Computed values

Y2MgZrO6 in P21/c, at T = 600 K; r²SCAN; κL 2.0 W/m-K; monoisotopic lattice thermal conductivity 2.0 W/m-K; lattice thermal conductivity κL for 100 nm grains 1.8 W/m-K; lattice thermal diffusivity (D_lat) 0.62 mm²/s; CV/V 3.18 MJ/(m³ K); heat-capacity-weighted anharmonic linewidth (% of frequency) 6.9
CsMn2V2O7Cl (010) surface in Pma2, top layer a half layer of Mn2Cl2, then Cs, from the bulk band edges; HSE06; surface electron affinity 3.24 eV
CaYSeS in P4mm; PBEsol; DOS within ~0.2 eV of EF 0.281 states/eV per atom; arithmetic mean of the Voigt and Reuss shear moduli 47.26 GPa; VRH-averaged elastic modulus E 117.3 GPa; elastic stiffness c11 132.7 GPa; elastic stiffness c12 73.26 GPa; elastic stiffness c13 19.63 GPa
MgAg7Al4 in P-3m1; r²SCAN; Drude plasma energy ħΩ_p 7.30 eV; RMS Fermi velocity 13.1 ×10⁵ m/s; figure of merit ρ0λ 12.3 ×10⁻¹⁶ Ω m²; ωp,min 6.88 eV; maximum plasma energy ħω_p 7.50 eV; figure of merit ρλ along the optimal transport axis 11.6 ×10⁻¹⁶ Ω m²